Calculated properties

compound, space group, theory, result
tetragonal BaScTe2F, P4/mmm, LDA, volume of the unit cell (5 atoms) 132.3 Å³; volume per atom 26.47 Å³
InN, F-43m, PBE+D3(BJ), volume of the unit cell (8 atoms) 126.2 Å³